Computed values

BaCaGa$_{2}$ (space group P4/mmm) / r²SCAN / shear modulus μ 21.5 GPa / modulus of elasticity 53.4 GPa / Poisson's ratio 0.24 / mass density 4.56 g/cm³ / modulus of hydrostatic compression 34.1 GPa / A^U 1.5
BaSc$_{4}$Zn$_{5}$ (space group P4/mmm) / r²SCAN / shear modulus μ 38.0 GPa / modulus of elasticity 95.1 GPa / Poisson's ratio 0.25 / mass density 5.19 g/cm³ / modulus of hydrostatic compression 63.8 GPa / A^U 0.90
KNbS$_{2}$ (space group P6$_{3}$/mmc) / r²SCAN / shear modulus μ 49 GPa / modulus of elasticity 121 GPa
CaPtCuZn$_{4}$ (space group Cmmm) / r²SCAN / shear modulus μ 33 GPa / modulus of elasticity 89 GPa
alpha-thulium disilicate / r²SCAN / shear modulus μ 58.8 GPa / modulus of elasticity 155 GPa / Poisson's ratio 0.31 / mass density 6.63 g/cm³ / modulus of hydrostatic compression 132 GPa / A^U 1.4 [measured: Tm2Si2O7 (type C (monoclinic), C2/m): density 5.82 g/cm³ (powder, 293 K, pycnometer)]
Sn$_{5}$Sb$_{4}$As (space group I4/mmm) / r2SCAN+rVV10 / shear modulus μ 34.3 GPa / modulus of elasticity 87.1 GPa / Poisson's ratio 0.27 / mass density 6.98 g/cm³ / modulus of hydrostatic compression 62.8 GPa / A^U 1.3
C$_{6}$H$_{18}$Cl$_{2}$N$_{2}$O$_{2}$ (space group P$\bar{1}$) / r2SCAN+rVV10 / shear modulus μ 6.8 GPa / modulus of elasticity 18.1 GPa / Poisson's ratio 0.33 / mass density 1.43 g/cm³ / modulus of hydrostatic compression 16.7 GPa / A^U 1.9
Sc$_{2}$Pt$_{9}$Zn (space group P4/mmm) / r²SCAN / shear modulus μ 90.4 GPa / modulus of elasticity 239 GPa / Poisson's ratio 0.32 / mass density 17.1 g/cm³ / modulus of hydrostatic compression 223 GPa / A^U 0.32
In$_{3}$AlS$_{6}$ (space group R3) / r²SCAN / shear modulus μ 33 GPa / modulus of elasticity 87 GPa
TmAgSn (space group P6$_{3}$mc) / r²SCAN / shear modulus μ 45.5 GPa / modulus of elasticity 115 GPa / Poisson's ratio 0.26 / mass density 9.51 g/cm³ / modulus of hydrostatic compression 79.7 GPa / A^U 0.20
BaAuO$_{2}$ (space group C2/m) / r²SCAN / shear modulus μ 26.4 GPa / modulus of elasticity 71.4 GPa / Poisson's ratio 0.36 / mass density 8.42 g/cm³ / modulus of hydrostatic compression 81.2 GPa / A^U 1.4
Ba$_{2}$CuGe$_{2}$O$_{7}$ (space group P$\bar{4}$2$_{1}$m) / r²SCAN / shear modulus μ 34.8 GPa / modulus of elasticity 91.5 GPa / Poisson's ratio 0.32 / mass density 5.04 g/cm³ / modulus of hydrostatic compression 81.5 GPa / A^U 0.18
NbV$_{5}$Rh$_{2}$ (space group P$\bar{4}$m2) / r²SCAN / shear modulus μ 108 GPa / modulus of elasticity 280 GPa / Poisson's ratio 0.30 / mass density 8.19 g/cm³ / modulus of hydrostatic compression 227 GPa / A^U 0.34
NaCaSb (space group Pnma) / r²SCAN / shear modulus μ 11 GPa / modulus of elasticity 29 GPa
AgCuF5 (space group C2/c) / r²SCAN / shear modulus μ 27 GPa / modulus of elasticity 67 GPa
Ruddlesden-Popper cesium tetrachlorocadmate / r2SCAN+rVV10 / shear modulus μ 7.8 GPa / modulus of elasticity 21.1 GPa / Poisson's ratio 0.35 / mass density 3.74 g/cm³ / modulus of hydrostatic compression 23.6 GPa / A^U 3.4